Compound  Symmetry  Functional  Result  experiment
TmSeF  Pnma  DFT-r2SCAN  electron m* (∥ a) 0.67 mₑ; electron effective mass along b 2.1 mₑ; effective mass of electrons along the crystallographic c axis 17 mₑ  -
AgPtTeO6  C2/c  DFT-r2SCAN  electron effective mass at 27° from [101] 0.78 mₑ; electron effective mass along b 1.7 mₑ; electron effective mass at 5° from [10−1] 7.5 mₑ  -
C14H18Br2N2S2  P-1  r²SCAN+rVV10  electron effective mass along [1−10] 0.76 mₑ; electron effective mass at 27° from [110] 7.0 mₑ  -
Zr2BrCl3  P-6m2  r²SCAN+rVV10  ab-plane effective electron mass 0.74 mₑ; effective mass of electrons along the crystallographic c axis 1.2 mₑ  -
PbTe  P6_3/mmc  r²SCAN+rVV10  ab-plane effective electron mass 0.28 mₑ; effective mass of electrons along the crystallographic c axis 0.066 mₑ  PbTe (Fm-3m): electron mass = 0.22 m_e (mean value); PbTe (halite, Fm-3m): electron mass = 0.21 m_e (density-of-states)
AgRuF6  R-3  DFT-r2SCAN  ab-plane effective electron mass 7.4 mₑ; effective mass of electrons along the crystallographic c axis 5.1 mₑ  -
PbSO3  Pnma  DFT-r2SCAN  electron effective mass along b 0.82 mₑ; effective mass of electrons along the crystallographic c axis 1.1 mₑ; electron m* (∥ a) 1.7 mₑ  -
K3NbO3S  P21/m  DFT-r2SCAN  electron effective mass along b 0.54 mₑ; conduction-band effective mass at 2° from the a axis 0.62 mₑ; effective electron mass at 2° to the ab-plane normal 0.71 mₑ  -
AgScPaS4  Imma  DFT-r2SCAN  electron effective mass along b 0.44 mₑ; electron m* (∥ a) 0.52 mₑ; effective mass of electrons along the crystallographic c axis 0.63 mₑ  -
CsEr2Cu3S5  Cmcm  DFT-r2SCAN  electron m* (∥ a) 0.30 mₑ; effective mass of electrons along the crystallographic c axis 2.0 mₑ; electron effective mass along b 2.6 mₑ  -
Zr2Ir2BiSb  Pm  DFT-r2SCAN  electron effective mass along b 0.23 mₑ; me* at 12° from c 0.24 mₑ; electron effective mass m* along a direction tilted 12° from the reciprocal axis a* 0.27 mₑ  -
NaMgBr3  P-6c2  r²SCAN+rVV10  ab-plane effective electron mass 0.34 mₑ; effective mass of electrons along the crystallographic c axis 0.29 mₑ  -
Cs3NaHg2H8  P-3m1  DFT-r2SCAN  ab-plane effective electron mass 0.33 mₑ; effective mass of electrons along the crystallographic c axis 2.7 mₑ  -
C16H28CuN4O14  P-1  r²SCAN+rVV10  electron effective mass along b 27 mₑ  -
LiTlMnBr6  P312  r²SCAN+U+rVV10  ab-plane effective electron mass 0.29 mₑ; effective mass of electrons along the crystallographic c axis 0.24 mₑ  -
BaZrSeS2  P4/mmm  r²SCAN+rVV10  ab-plane effective electron mass 0.31 mₑ; effective mass of electrons along the crystallographic c axis 0.20 mₑ  -
AgNiF3  Pnma  r²SCAN+U  effective mass of electrons along the crystallographic c axis 0.46 mₑ; electron effective mass along b 0.47 mₑ; electron m* (∥ a) 0.47 mₑ  -
C5H14Cl2N2O3Pt  P-1  r²SCAN+rVV10  conduction-band effective mass at 8° from the a axis 9.4 mₑ; me* at 5° from c 16 mₑ  -
Cm2SnS5  Pbam  DFT-r2SCAN  effective mass of electrons along the crystallographic c axis 0.19 mₑ; electron effective mass along b 0.21 mₑ; electron m* (∥ a) 0.40 mₑ  -
Cs2FeSe2  Ibam  r²SCAN+rVV10  effective mass of electrons along the crystallographic c axis 1.0 mₑ; electron effective mass along b 4.6 mₑ; electron m* (∥ a) 6.9 mₑ  -
C6H19N4O7P  P2_1  r²SCAN+rVV10  electron effective mass along b 5.8 mₑ; conduction-band effective mass at 7° from the a axis 15 mₑ  -
Cs4CaCl6  R-3c  r²SCAN+rVV10  ab-plane effective electron mass 0.50 mₑ; effective mass of electrons along the crystallographic c axis 0.48 mₑ  -
RbCo2ScCl8  C2/m  r²SCAN+U+rVV10  electron effective mass along b 12 mₑ; conduction-band effective mass at 4° from the a axis 25 mₑ  -
SnSbS2Br  P2_1/m  r²SCAN+rVV10  electron effective mass along b 0.22 mₑ; electron effective mass at 4° from [10−1] 0.31 mₑ; electron effective mass at 18° from [101] 0.85 mₑ  -
TbMnO3  Pnma  r²SCAN+U  electron effective mass along b 0.66 mₑ; electron m* (∥ a) 3.7 mₑ; effective mass of electrons along the crystallographic c axis 4.7 mₑ  -
RbLiMnI4  I-4  r²SCAN+U+rVV10  ab-plane effective electron mass 2.1 mₑ; effective mass of electrons along the crystallographic c axis 3.8 mₑ  -
TiP2S6  R3  r²SCAN+rVV10  ab-plane effective electron mass 3.2 mₑ; effective mass of electrons along the crystallographic c axis 2.9 mₑ  -
ZrGeTe3Se  Cmc21  r²SCAN+rVV10  electron m* (∥ a) 0.41 mₑ; effective mass of electrons along the crystallographic c axis 0.51 mₑ; electron effective mass along b 0.87 mₑ  -
Y2UO6  Immm  DFT-r2SCAN  electron m* (∥ a) 1.3 mₑ; electron effective mass along b 26 mₑ  -
Ag2CdSnSe3S  Cm  r²SCAN+rVV10  conduction-band effective mass at 5° from the a axis 0.066 mₑ; electron effective mass along b 0.073 mₑ; effective electron mass at 5° to the ab-plane normal 0.099 mₑ  -
KLiPtBr6  P312  r²SCAN+rVV10  ab-plane effective electron mass 5.3 mₑ; effective mass of electrons along the crystallographic c axis 2.9 mₑ  -
C8H19AlCl2N2  P2_1  r²SCAN+rVV10  electron effective mass along b 0.85 mₑ; electron effective mass at 2° from [101] 0.93 mₑ; electron effective mass at 18° from [10−1] 1.7 mₑ  -